AgAuCdGeTe4 [#82]; GAM; energy relative to the composition-weighted average of Ag2CdGeTe4 and Au2CdGeTe4 in their I-4 forms -1.687 meV/atom